{"compound": "Sr3P6O6N8", "space_group": "P-3", "system": "Si on N's site, site 6g at 0.03 0.33 0.39", "method": "r2SCAN with HSE06 band edges", "ε(1-/0) − Ev [eV]": 3.12, "Ec − ε(1-/0) [eV]": 2.89}
{"compound": "BaSr2MgSi2O8", "space_group": "P-3m1", "system": "magnesium-site cobalt (CoMg)", "method": "r2SCAN with HSE06 band edges", "remark": "further charges may be stable", "ε(0/1+) − Ev [eV]": 1.59, "Ec − ε(0/1+) [eV]": 5.07, "ε(1-/0) − Ev [eV]": 4.58, "Ec − ε(1-/0) [eV]": 2.08}